Simulation summary

bcc lead | MEAM (force field) | volume of the conventional unit cell (2 atoms) 55.40 Å³ | volume per atom 27.70 Å³
rhombohedral CdMgSSe [#160] | PBEsol | volume of the conventional unit cell (hexagonal axes, 12 atoms) 304.4 Å³
monoclinic MgVICl₃ [#10] | r2SCAN+U | volume of the conventional unit cell 311.5 Å³ | number of formula units Z 2 | volume per atom 25.96 Å³
YbPO4 [I41/amd] | r2SCAN+D4 | volume of the conventional unit cell (Z = 4) 275.8 Å³ | volume per atom 11.49 Å³
monoclinic TlInF₂ [#15] | r2SCAN+rVV10 | volume of the conventional unit cell (16 atoms) 315.4 Å³
Hf4CoPd11 [C2/m] | r²SCAN | volume of the conventional unit cell (32 atoms) 498.9 Å³
tetragonal Ti₂Pd₃Ag [#123] | r²SCAN | volume of the conventional unit cell 95.10 Å³ | number of formula units Z 1 | volume per atom 15.85 Å³
rock-salt lanthanum nitride [#225] | LDA | volume of the conventional unit cell (Z = 4) 141.9 Å³
monoclinic Mn₄Ta₂O₉ [#9] | r2SCAN+U | volume of the conventional unit cell 699.6 Å³ | number of formula units Z 4
cubic La₃BiSe₃ [#221] | r2SCAN+rVV10 | volume of the conventional unit cell 242.8 Å³ | number of atoms in the cell 7
tetragonal V₅Si₂As [#140] | r²SCAN | volume of the conventional unit cell (32 atoms) 421.8 Å³ | volume per atom 13.18 Å³
tetragonal YbSnWO₆ [#99] | PET-OMat-S (machine-learned potential) | volume of the conventional unit cell 126.1 Å³ | number of formula units Z 1 | volume per atom 14.01 Å³
cubic PbSnHfZrO₆ [#216] | SevenNet-0 (machine-learned potential) | volume of the conventional unit cell (Z = 4) 582.6 Å³
NiTa2P3F3 [Cm] | PBE+D3(BJ) | volume of the conventional unit cell (18 atoms) 288.6 Å³
cubic CsNa₂Sb [#225] | HSEsol | volume of the conventional unit cell (Z = 4) 507.3 Å³
tetragonal Hf₃Ni [#123] | HSE06 | volume of the conventional unit cell (Z = 1) 76.33 Å³
trigonal Bi₂Se [#164] | GFN1-xTB (tight binding) | volume of the conventional unit cell (Z = 3) 259.1 Å³
orthorhombic Rb₂MgPo₂ [#72] | r2SCAN+rVV10 | volume of the conventional unit cell 856.0 Å³ | number of atoms in the cell 20 | volume per atom 42.80 Å³
cubic WSi₂ (tungsten disilicide) [#225] | PET-OMAD-S (machine-learned potential) | volume of the conventional unit cell (Z = 4) 197.9 Å³
Pb2(PO4)I [P21/c] | r²SCAN | volume of the conventional unit cell 648.3 Å³ | number of atoms in the cell 32 | volume per atom 20.26 Å³
cubic Co₃NiSi₈ [#221] | HISS | volume of the conventional unit cell 147.1 Å³ | number of atoms in the cell 12
rhombohedral HfTaC [#160] | PET-OMAD-S (machine-learned potential) | volume of the conventional unit cell (hexagonal axes) 133.2 Å³ | number of formula units Z 3 | volume per atom 14.80 Å³
Ca3AlNbO7 [I4mm] | SevenNet-l3i5 (machine-learned potential) | volume of the conventional unit cell (24 atoms) 304.9 Å³
Ga4P3Sb [R3m] | PBEsol | volume of the conventional unit cell (hexagonal axes) 529.6 Å³ | number of formula units Z 3 | volume per atom 22.07 Å³
tetragonal CdZnSnSe₄ [#82] | HSE06 | volume of the conventional unit cell 388.8 Å³ | number of formula units Z 2
monoclinic In₃Ga₄AlSb₈ [#6] | PET-OMAD-S (machine-learned potential) | volume of the conventional unit cell 493.1 Å³ | number of formula units Z 1 | volume per atom 30.82 Å³
orthorhombic MgSiN2 [Pna21] | MACE-MPA-0 (machine-learned potential) | volume of the conventional unit cell (Z = 4) 173.8 Å³ | volume per atom 10.86 Å³
orthorhombic Pd₇Cu₂Au₃ [#69] | r²SCAN | volume of the conventional unit cell 722.4 Å³ | number of formula units Z 4
Ba2TbInSe5 [Cmc21] | r2SCAN+rVV10 | volume of the conventional unit cell (Z = 4) 1071 Å³
tetragonal Ba₄La₂Cu₂O₉ [#118] | r²SCAN | volume of the conventional unit cell (34 atoms) 566.1 Å³
tetragonal In₂Ga₃As₄Sb [#119] | PBEsol | volume of the conventional unit cell (20 atoms) 519.5 Å³
calcite-type aluminum orthoborate | r²SCAN | volume of the conventional unit cell (hexagonal axes, 30 atoms) 237.0 Å³ | volume per atom 7.900 Å³